Simulation summary

According to PET-OMAD-S+D3(BJ) (machine-learned potential), MgGa2PbN4 in I-42m, #121 has a unit cell volume of 205.2 Å³ and a number of formula units Z of 2.